Calculations on beta-P₄Ru with r2SCAN meta-GGA yield a relative change in cell parameter a (%) for a relative volume change of 1% of 0.34, a percentage b-axis strain at 1% volumetric strain of 0.33 and an axial strain εc (%) at a volume strain of 1% of 0.34.

Calculations on orthorhombic BaF₂₂Ru₂Xe₅ [Fmmm, No. 69] with r2SCAN meta-GGA yield a relative change in cell parameter a (%) for a relative volume change of 1% of 0.51, a percentage b-axis strain at 1% volumetric strain of 0.30 and an axial strain εc (%) at a volume strain of 1% of 0.19.

With r2SCAN meta-GGA, we obtain for tetragonal Ba₂CoCu₂O₂S₂ [I4/mmm, No. 139] (remark: In frozen waves, with the same functional and other k-points, the mode nearest to the one at 293 cm⁻¹ lies at 311, so that frequency is doubtful) a relative change in cell parameter a (%) for a relative volume change of 1% of 0.25 and an axial strain εc (%) at a volume strain of 1% of 0.51.

With r2SCAN meta-GGA, we obtain for LaIr2Si2 [I4/mmm] a relative change in cell parameter a (%) for a relative volume change of 1% of 0.21 and an axial strain εc (%) at a volume strain of 1% of 0.57.

With r2SCAN meta-GGA, we obtain for tetragonal As₂LaNi₂ [P4/nmm, No. 129] a relative change in cell parameter a (%) for a relative volume change of 1% of 0.34 and an axial strain εc (%) at a volume strain of 1% of 0.32.

With r2SCAN+rVV10, we obtain for Cu2ZnGeTe4 [I-42m] a relative change in cell parameter a (%) for a relative volume change of 1% of 0.34 and an axial strain εc (%) at a volume strain of 1% of 0.32.

Calculations on Cu3InO6 [Cmmm] with r2SCAN meta-GGA yield a relative change in cell parameter a (%) for a relative volume change of 1% of 0.29, a percentage b-axis strain at 1% volumetric strain of 0.24 and an axial strain εc (%) at a volume strain of 1% of 0.47.

Calculations on alpha-BO₇PZn₃ with r2SCAN meta-GGA yield a relative change in cell parameter a (%) for a relative volume change of 1% of 0.25, a percentage b-axis strain at 1% volumetric strain of 0.40 and an axial strain εc (%) at a volume strain of 1% of 0.33.

With r2SCAN meta-GGA, we obtain for α-O₇P₂Sn₂ [P2₁/c, No. 14] a relative change in cell parameter a (%) for a relative volume change of 1% of 0.53, a percentage b-axis strain at 1% volumetric strain of 0.03 and an axial strain εc (%) at a volume strain of 1% of 0.60.

Calculations on tetragonal Cu₂HgO₄ [I4₁/amd, No. 141] with r2SCAN meta-GGA yield a relative change in cell parameter a (%) for a relative volume change of 1% of 0.14 and an axial strain εc (%) at a volume strain of 1% of 0.72.

Calculations on Tm2Ni2Al [Immm] with r2SCAN meta-GGA yield a relative change in cell parameter a (%) for a relative volume change of 1% of 0.25, a percentage b-axis strain at 1% volumetric strain of 0.34 and an axial strain εc (%) at a volume strain of 1% of 0.40.

Calculations on BaBi2Ta2O9 [I4/mmm] with r2SCAN meta-GGA yield a relative change in cell parameter a (%) for a relative volume change of 1% of 0.15 and an axial strain εc (%) at a volume strain of 1% of 0.69.